DFT results

When ZrS2 (space group Fd-3m, No. 227) is calculated with PBEsol, the unit cell volume is 1091 Å³ and the number of formula units Z is 16.

When MgGeN2 (space group R3m, No. 160) is calculated with PET-MAD-S 1.6 (machine-learned potential), the unit cell volume (hexagonal axes) is 143.2 Å³, the number of atoms in the cell is 12 and the volume per atom is 11.93 Å³.